Calculated properties

Cr2IrAl2B2 (Cmmm) by derived from r2SCAN and from the RPA on formation and cohesion (on r2SCAN's orbitals) → disagreement between the RPA's formation energy and the functional's 0.02 eV per atom